LiY6Al5 in Cmmm | r2SCAN | energy above the ground-state hull: 4 meV atom⁻¹ | atomization energy per atom: 4.09 eV per atom | electronic DOS g(E_F): 0.40 per eV per atom | bare Sommerfeld coefficient: 11.4 mJ/(mol K²) | crystal density: 3.95 g/cc
MgAg₂Al in P4/mmm, tetragonal | r2SCAN | energy above the ground-state hull: 28 meV atom⁻¹ | atomization energy per atom: 2.89 eV per atom | electronic DOS g(E_F): 0.21 per eV per atom | bare Sommerfeld coefficient: 1.96 mJ/(mol K²) | crystal density: 6.59 g/cc
Y₈CP₃S₃ in R-3m, rhombohedral | r2SCAN | energy above the ground-state hull: 40 meV atom⁻¹ | atomization energy per atom: 5.75 eV per atom | electronic DOS g(E_F): 0.36 per eV per atom | bare Sommerfeld coefficient: 12.8 mJ/(mol K²) | crystal density: 4.43 g/cc
Ca3AgGe3 in C2/m | r2SCAN | energy above the ground-state hull: 0.0 meV atom⁻¹ | atomization energy per atom: 3.63 eV per atom | electronic DOS g(E_F): 0.21 per eV per atom | bare Sommerfeld coefficient: 3.50 mJ/(mol K²) | crystal density: 4.52 g/cc
CuTaNbTe₄ in Pm, monoclinic | r2SCAN | energy above the ground-state hull: 42 meV atom⁻¹ | atomization energy per atom: 4.30 eV per atom | electronic DOS g(E_F): 0.43 per eV per atom | bare Sommerfeld coefficient: 7.07 mJ/(mol K²) | crystal density: 8.10 g/cc | formation energy with SOC: -0.388 eV per atom
CrNiP₂ in Pmc2₁, orthorhombic | r2SCAN | energy above the ground-state hull: 44 meV atom⁻¹ | atomization energy per atom: 4.22 eV per atom | electronic DOS g(E_F): 0.31 per eV per atom | bare Sommerfeld coefficient: 2.88 mJ/(mol K²) | crystal density: 5.83 g/cc
Y5AgSi2 in I4/mcm | r2SCAN | energy above the ground-state hull: 35 meV atom⁻¹ | atomization energy per atom: 4.67 eV per atom | electronic DOS g(E_F): 0.61 per eV per atom | bare Sommerfeld coefficient: 11.52 mJ/(mol K²) | crystal density: 4.99 g/cc
Sr₃Ir₄Zn₄ in I-43m, cubic | r2SCAN | energy above the ground-state hull: 3 meV atom⁻¹ | atomization energy per atom: 3.99 eV per atom | electronic DOS g(E_F): 0.07 per eV per atom | bare Sommerfeld coefficient: 1.9 mJ/(mol K²) | crystal density: 9.18 g/cc | formation energy with SOC: -0.365 eV per atom